## K3La(PO4)2 in P21/m
r2SCAN results
remark: has imaginary modes
ion-clamped dielectric constant: 2.74
n: 1.66
Δn: 0.045
sub-bandgap reflectance: 0.061
electronic polarizability: 17.9 Å³ per formula unit
ω_LO,max: 1123 cm-1

## PdBaF6 in R-3, #148
r2SCAN results
ion-clamped dielectric constant: 2.63
lattice contribution to the static dielectric constant: 4.93
n: 1.62
Δn: 0.018
sub-bandgap reflectance: 0.056
electronic polarizability: 10.6 Å³ per formula unit